Calculated properties

In3AlO6 (R-3), (11-20) surface, ending in half a plane of O over O and 2 In, from the bulk band edges
functional: r2SCAN
surface EA: 4.50 eV

tetragonal LiFePuO$_6$ (P4$_2$nm, No. 102)
functional: r2SCAN
m*$_{DOS}$ (electrons): 27 m_e
effective density of states in the conduction band at 300 K: 3.4e+21 cm⁻³
spacing of the two lowest conduction bands in the spin channel of the CBM: 0.00 eV
effective mass (holes): 16 m_e
m$_{dh}$*: 19 m_e
effective density of states for holes at T = 300 K: 2.2e+21 cm⁻³

tetragonal Mg$_2$Ag$_6$Zn (P4$_2$/mnm, No. 136)
functional: r2SCAN
DOS at E$_F$: 0.23 per eV per atom

(O2)Zn2F6 (P2/c)
functional: r2SCAN+rVV10
transport spin polarization: 100 %

Zr5Au3 (P4/mmm)
functional: r2SCAN
magnetic moment per atom: 0.00 Bohr magnetons per atom

MoSi2-type Hf$_2$Cu
functional: r2SCAN
Drude plasma energy ħΩ_p: 3.53 eV
Fermi-surface rms average of v$_F$: 4.27 ×10⁵ m/s
ρ·λ: 18.5 ×10⁻¹⁶ Ω m²
min. plasma freq.: 2.98 eV
Drude plasma energy (maximum over directions): 3.77 eV
ρ$_{0λ}$ along the best axis: 16.0 ×10⁻¹⁶ Ω m²

monoclinic Sr$_3$SbP (P2$_1$/c, No. 14)
functional: HSE06
theoretical bandgap: 1.29 eV

C15H14N2OS (P-1)
functional: r2SCAN+rVV10
magnitude of e²qQ/h at the S site: 32.2 MHz
S NQR frequency ν$_{NQR}$ (highest line): 18.6 MHz